First-principles data

monoclinic benzene (C6H6) [P2_1/c, no. 14], +1.5% biaxial strain in the (001) plane | r²SCAN+D3(BJ) | calculated VBM–CBM gap: 4.5 eV
RbTl2WCl8 [P2/m, no. 10] | HSE06 | calculated VBM–CBM gap: 1.3 eV
Bi2SO5 [P1, no. 1] | rMS-RPBEl | calculated VBM–CBM gap: 2.4 eV
Fe6InSb [P4/mmm, no. 123], +2.4% biaxial strain in the (001) plane | HSE12 | calculated VBM–CBM gap: 0.0 eV
Sr3(AsO4)2 [R-3m, no. 166] | HSE06 | calculated VBM–CBM gap: 6.2 eV
C6H9NO4S [P21/c], at 2 GPa | r²SCAN+D3(BJ) | calculated VBM–CBM gap: 3.9 eV
GaAl3AsSb3 [R3m, no. 160], +1.5% uniaxial strain along [1-100] | PBEsol (remark: doubtful: the gap is so narrow that the bands may be crossed or inverted) | calculated VBM–CBM gap: 0.1 eV
Rb2NaTlCl4 [P2/m, no. 10] | HSE06 | calculated VBM–CBM gap: 4.7 eV